First-principles data

Task: estimate the r2SCAN+rVV10 result for MnH2Te2 (C2/m).
Answer: Fermi-level DOS including spin-orbit effects 0.23 per eV per atom

Q: What does r2SCAN+rVV10 with HSE06 band edges give for P4/nmm ThOSe (001) contacted by Fm-3m ScSb (100), coincidence cell 2 (remark: this method failed a lab check: a barrier's change between two metals on one substrate)?
A: The E_c − E_F at the interface is -0.0955 eV and the E_F − E_v at the interface is 1.41 eV.

Task: estimate the PBEsol result for Ba2AuKSb2 (#187).
Answer: ΔH_f -0.6 eV per atom

Task: estimate the r2SCAN result for V2WRu (P4/mmm).
Answer: V 3d PDOS at E_F (states/eV/V atom) 0.48, W 5d PDOS at E_F (states/eV/W atom) 0.24 and Ru 4d PDOS at E_F (states/eV/Ru atom) 0.25

Q: What does GW (G₀W₀@r2SCAN) give for ordered Cs0.5Li0.5O (#15) (remark: doubtful: the k-points may have missed a band edge, or a crossing of bands)?
A: The theoretical direct gap E_g,dir is 5.098 eV.

Q: What does r2SCAN give for CaV2O6 (calcium metavanadate) (#15)?
A: The Fröhlich coupling constant α for electrons is 5.07, the E_b (electron polaron) is 377 meV, the dimensionless Fröhlich hole–phonon coupling constant is 5.66 and the mean longitudinal optical phonon energy is 70 meV.

Q: What does PBEsol give for the W6V5Ta (001) surface (#71) (film thickness 6.5 Å)?
A: The γ_surf is 3.4 J/m2.

Task: estimate the r2SCAN result for Sc4PtCu2Zn (R-3m).
Answer: absorption cross section per unit volume of a small sphere in water from 400 to 700 nm 25 μm²/μm³ and absorption cross section per unit volume of a small sphere in water from 700 to 1350 nm 7.9 μm²/μm³

Task: estimate the HSE06 result for MnSnO3 (R-3c).
Answer: theoretical minimum direct energy gap 2.51 eV and theoretical E_g^SOC 2.50 eV

Q: What does HSE06 + SOC give for CB electrons in fcc lanthanum trihydride?
A: The peak relaxation-time-normalized power factor at 300 K with S at least 100 μV K⁻¹ in absolute value is 25 ×10¹⁰ W/(m K² s).

Task: estimate the r2SCAN+U result for K3VO4 (potassium orthovanadate) (#62).
Answer: theoretical minimum direct energy gap 4.49 eV

Q: What does r2SCAN give for MnCoRhAl (F-43m)?
A: The plasma energy is 3.85 eV, the Fermi-surface rms average of v_F is 4.75 ×10⁵ m/s and the ρλ is 16.0 ×10⁻¹⁶ Ω m².